1. orthorhombic zinc germanium dinitride (Pna21, orthorhombic), temperature: 300, grain: 20: Boltzmann equation in r2SCAN κl,avg (300 K, phonon BTE, r2SCAN) 65.10 W/mK, smallest eigenvalue of the κL tensor at 300 K (r2SCAN-BTE) 62.43 W/mK, r2SCAN Boltzmann-transport lattice thermal conductivity anisotropy (highest/lowest direction) at 300 K 1.10, average phonon broadening relative to mode frequency at 300 K from the BTE with the r2SCAN functional 0.72 %, proportion of κL due to wave-like phonon tunnelling at 300 K (Boltzmann equation, r2SCAN) 0.30 %, average lattice thermal conductivity at 300 K for a grain size of 20 nm (r2SCAN) 6.8 W/mK